Task: estimate the r2SCAN result for Se$_{7}$TeZn$_{8}$ [F-43m].
Answer: slope of E$_{g}$(T) at T = 300 K -0.39 meV/K, band gap ZPR -75 meV, band gap renormalization at 300 K -157 meV, ΔE$_{g}$ (0 K → 300 K) -82 meV and mean ε$_{∞}$ 6.60

Task: estimate the r2SCAN result for Ge$_{7}$Ni$_{2}$Y$_{3}$ [Cmmm].
Answer: interband contribution to ε$_{2}$ at 3 eV 15 and interband contribution to ε$_{2}$ at 5 eV 8.8